Calculated properties

- monoclinic YGaO3 (C2/c): r2SCAN hole effective mass at 13° from [10−1] 1.4 m₀, b-axis hole effective mass 3.7 m₀, hole effective mass at 20° from [101] 5.2 m₀
- tetragonal AgGaAt4 (I-4): r2SCAN+rVV10 valence-band hole effective mass within the ab plane 1.0 m₀, hole effective mass along the c axis 1.0 m₀
- hexagonal baria (P63/m): r2SCAN+rVV10 valence-band hole effective mass within the ab plane 2.7 m₀, hole effective mass along the c axis 1.5 m₀
- triclinic CsSrTiI6 (P1): r2SCAN+U+rVV10 mh* (14° from a*) 2.4 m₀, valence-band hole effective mass at an angle of 13° to c 4.8 m₀, hole effective mass mh* at 5° from the b* axis 18 m₀
- monoclinic Sr2YbMoO6 (P21/c): r2SCAN+U m* of holes at 16° from the normal to (001) 2.7 m₀, b-axis hole effective mass 4.2 m₀, mh* (16° from a) 12 m₀
- monoclinic BaHf(AsO4)2 (C2/m): r2SCAN b-axis hole effective mass 2.1 m₀, valence-band hole effective mass at an angle of 30° to c 3.1 m₀, mh* (30° from a*) 30 m₀
- trigonal Rb3Li2UCl9 (P-3m1): r2SCAN+U valence-band hole effective mass within the ab plane 11 m₀
- trigonal potassium aluminium molybdate (P-3m1): r2SCAN valence-band hole effective mass within the ab plane 2.0 m₀
- Fr5KH6 (C2/m): r2SCAN+rVV10 mh* (6° from a) 0.67 m₀, m* of holes at 6° from the normal to (001) 0.77 m₀, b-axis hole effective mass 0.83 m₀
- RbNaY2F8 (Pmmm): r2SCAN hole mass along the a-axis 2.5 m₀, hole effective mass along the c axis 2.5 m₀
- trigonal KScCr2O8 (P-3m1): r2SCAN valence-band hole effective mass within the ab plane 1.9 m₀
- orthorhombic dicobalt trisulfate (Pbcn): r2SCAN+U b-axis hole effective mass 4.0 m₀, hole mass along the a-axis 7.8 m₀, hole effective mass along the c axis 10 m₀
- monoclinic LaAs5 (P21/m): r2SCAN b-axis hole effective mass 0.35 m₀, valence-band hole effective mass at an angle of 6° to c 0.98 m₀, mh* (6° from a*) 1.6 m₀
- ZnWO3F2 (Cmcm): r2SCAN hole mass along the a-axis 3.5 m₀, hole effective mass along the c axis 4.3 m₀, b-axis hole effective mass 6.9 m₀
- monoclinic Li2Cu2NpS4 (C2/m): r2SCAN b-axis hole effective mass 0.50 m₀, m* of holes at 9° from the normal to (001) 3.9 m₀, mh* (9° from a) 14 m₀
- LaH(CN2) (P21/m): r2SCAN valence-band hole effective mass at an angle of 16° to c 0.78 m₀, mh* (16° from a*) 1.7 m₀, b-axis hole effective mass 2.3 m₀
- monoclinic Rb2LiCrI6 (C2/m): r2SCAN+U+rVV10 b-axis hole effective mass 0.71 m₀, hole effective mass at 3° from [10−1] 0.94 m₀, m* of holes at 28° from the normal to (001) 3.6 m₀
- rhombohedral K3VBr6 (R-3c): r2SCAN+U+rVV10 valence-band hole effective mass within the ab plane 30 m₀
- monoclinic Cs3PmDy2Te6 (C2/m): r2SCAN+rVV10 hole mass along the a-axis 0.38 m₀, b-axis hole effective mass 0.38 m₀, hole effective mass perpendicular to the ab plane 2.6 m₀
- NiIr2F8 (C2/m): r2SCAN+U hole effective mass along the c axis 1.3 m₀, b-axis hole effective mass 22 m₀
- C20H18F8I2N4O2 (P-1): r2SCAN+rVV10 hole effective mass at 20° from [110] 6.3 m₀, hole effective mass at 21° from [1−10] 9.3 m₀
- Tl3AgMo2O8 (P-3m1): r2SCAN valence-band hole effective mass within the ab plane 14 m₀, hole effective mass along the c axis 8.2 m₀
- trigonal BaMoSbO6 (P312): r2SCAN+U valence-band hole effective mass within the ab plane 3.1 m₀, hole effective mass along the c axis 17 m₀
- CsNa3I4 (Cmmm): r2SCAN+rVV10 hole mass along the a-axis 1.0 m₀, hole effective mass along the c axis 3.0 m₀, b-axis hole effective mass 5.4 m₀